Calculated properties

According to DFT-r2SCAN, CsTlZrF6 in P312 has a volume of the unit cell (9 atoms) of 213.9 Å³.

According to DFT (LDA), hexagonal ordered W0.5Mo0.5N in P63/mmc, No. 194 has a unit cell volume (8 atoms) of 78.32 Å³.

At the DFT-PBEsol level, orthorhombic TaRu4Al3 intermetallic in Pmmm, No. 47 shows a volume of the unit cell of 110.5 Å³ and a number of formula units Z of 1.

At the PET-MAD-S 1.6+D3(BJ) (machine-learned potential) level, Al5GaAsP5 in R3 shows a unit-cell volume (hexagonal axes) of 741.8 Å³, a number of formula units Z of 3 and a volume per atom of 20.61 Å³.

At the DFT-PBEsol level, monoclinic lithium chromium fluoride (Li2CrF4) in C2/m, No. 12 shows a unit-cell volume (Z = 2) of 153.1 Å³.

According to DFT-PBE, Lu8Te in P-62m has a unit-cell volume (9 atoms) of 258.5 Å³.

At the PET-MAD-S 1.6 (machine-learned potential) level, monoclinic Ga3B2As4Sb in Cm, No. 8 shows a unit cell volume of 394.0 Å³ and a number of atoms in the cell of 20.

At the r2SCAN+rVV10 level, LiMgN in Pnma shows a conventional cell volume of 123.1 Å³ and a number of formula units Z of 4.

According to vdW-DF-cx, anatase titania has a volume of the unit cell (12 atoms) of 136.8 Å³.

According to PW91, cubic lithium gold arsenide (Li2AuAs) in Fm-3m, No. 225 has a unit cell volume (Z = 4) of 245.8 Å³ and a volume per atom of 15.36 Å³.

At the PET-MAD-S 1.6 (machine-learned potential) level, orthorhombic tungsten molybdenum silicide (W2MoSi6) in Fmmm, No. 69 shows a cell volume V of 479.1 Å³ and a number of atoms in the cell of 36.

According to DFT-r2SCAN, orthorhombic hafnium niobium indium antimonide (HfNb11In2Sb2) in Fmm2, No. 42 has a volume of the conventional unit cell of 1204 Å³ and a number of atoms in the cell of 64.